Simulation summary

We ran HSE06 on Li on Ga's site next to Li on Ga's site in β-Ga2O3 (space group C2/m) (remark: the host may rearrange around Li_Ga–Li_Ga(+1)) and found that its binding energy for Li_{Ga}× + Li_{Ga}• -> (Li_{Ga}-Li_{Ga})• (positive means attraction) is 2.03 eV.
We ran PET-OMAD-S (machine-learned potential) on AlAu3Ag (space group Cm) and found that its cell volume per atom is 16 A^3/atom.
We ran r²SCAN on MnNi5S (space group P4/mmm) and found that its magnetic moment is 0.0 Bohr magnetons per atom.
When Ca2SiO4 (larnite) is measured, the refractive index is 1.715 (at 589 nm, single tabulated value). When Ca2SiO4 (β, P21/c) is measured, the size of the birefringence is 0.016. When K2NiF4-type calcium orthosilicate is calculated with r²SCAN, the lowest q = 0 optical phonon frequency ν_opt (minus sign if imaginary) is 202.1 cm-1, the mean clamped-ion dielectric constant is 3.498, the n∞ (orientational average) is 1.870 and the double refraction (ne − no) is 0.005.
We ran r²SCAN on Ba4Al3Si (space group Pmm2) and found that its elastic constant C11 is 60.9 GPa, its elastic constant C12 is 15.1 GPa, its elastic constant C13 is 11.3 GPa, its elastic constant C22 is 46.2 GPa, its elastic constant C23 is 19.4 GPa and its elastic constant C33 is 32.5 GPa.
We ran vdW-DF-cx on germanium(II) sulfide (GeS) (space group Imma) (P = 6 GPa) and found that its density of states within about 0.2 eV of the Fermi energy is 0.082 states/eV per atom.
We ran r2SCAN+rVV10 on a self-localized electron in rocksalt rubidium hydride (remark: no self-trapped carrier was found) and found that its self-trapping energy EST is 0.00 eV.
When HfMgAs2 (space group R-3m) is calculated with rev-vdW-DF2, the computed band-gap energy is 0.0 eV.
When C6H14N8O4 (space group P21/c) is calculated with r²SCAN, the r2SCAN gap without SOC is 3.09 eV.
When a tetragonal PrSF(001)/cubic Li2S(111) stack is calculated with r2SCAN+rVV10, the ideal work of separation (W_sep) is 0.36 J m-2, the minimum distance across the interface d_min is 2.48 Å and the interface dipole is 0.67 eV.
We ran r²SCAN on Au5Cu (space group Amm2) and found that its real relative permittivity (n² − k²) at 633 nm is -8.2 and its imaginary part of the dielectric function at 633 nm is 7.3.
When La on the Ba site (La_{Ba}) in Sc2La2BaO7 (space group P42/mnm) is calculated with r2SCAN with HSE06 band edges (remark: further charges may be stable), the N_unpaired (q = +1) is 0.00 and the N_unpaired (q = 0) is 1.
When the Fe5Mn3TaHf3 (10-10) surface (space group P3m1) is calculated with RPBE, the adsorption energy of atomic hydrogen at the GGA-RPBE level is -0.84 eV.
We ran perturbation theory (r2SCAN) on MgNa2SiO4 (space group Pc) and found that its electronic contribution to the dielectric constant as entered in AMSET is 2.4.
When Al8AuPd7 (space group Cm) is calculated with SG4, the cell volume per atom is 15 A^3/atom.
When C10H2I2O2S2 (space group P21/c) is calculated with r2SCAN+rVV10, the computed minimum direct band gap is 1.07 eV and the computed electronic band gap Eg with SOC included is 1.04 eV.